Compound; Space group; System; Functional; Result
tantalum osmium carbide Ta2OsC; #194; (10-10) face; r²SCAN; workfunction 4.2 eV
K2Al2P2S; #12; -; PBEsol; enthalpy of formation -0.8 eV/atom
calcium gallium arsenide Ca3Ga2As4; #58; positive charge carriers (holes); HSE06 with spin–orbit coupling; "maximum power factor per unit relaxation time (PF/τ) at 600 K 10 ×10¹⁰ W/(m K² s); maximum power factor per unit relaxation time (PF/τ) at 900 K 20 ×10¹⁰ W/(m K² s)"
film of tetragonal Cu2CdSnTe4(101) on tetragonal ZrO2(101); -; -; r2SCAN+rVV10; "work per unit area to separate the interface into two free surfaces 0.661 J/m2; shortest nearest-neighbor distance across the interface 1.97 Å; interface dipole Δ 0.940 eV"
calcium tin selenide Ca2SnSe3; #164; -; M11; calculated VBM–CBM gap 5.9 eV
Lu-Au compound LuAu3; #59; -; r²SCAN; "elastic tensor component C44 48.9 GPa; elastic tensor component C55 25.5 GPa; elastic tensor component C66 30.2 GPa"
ytterbium manganese arsenide YbMn2As2; #164; -; r²SCAN; "CIELAB lightness L* 67; CIELAB a* -2; b* 0.00; metric chroma C*ab 2"
scandium tungsten molybdenum carbide Sc2WMoC3; #8; -; r²SCAN; "elastic tensor component C11 298 GPa; elastic tensor component C12 81.7 GPa; elastic tensor component C13 146 GPa; elastic tensor component C22 345 GPa; elastic tensor component C23 78.9 GPa; elastic tensor component C33 423 GPa"
cesium magnesium rhodium fluoride CsMgRhF6; #74; -; r²SCAN; "me* along a 1.0 m₀; c-axis electron effective mass 30 m₀; electron mass parallel to the b-axis 31 m₀"
Sr-Au-Sn compound Sr3Au2Sn; #123; (1 0 1) face, 7.2-Å-thick slab; SOGGA; DOS within ~0.2 eV of EF 0.460 states/eV per atom
Ba4S3O; #12; fixed Ra4S3O cell; HSE06; calculated VBM–CBM gap 3.0 eV
Ba4TiRu3O12; R-3m; (10-11) surface, ending in Ti over Ba, from the bulk band edges; r²SCAN; surface ionization energy 3.3 eV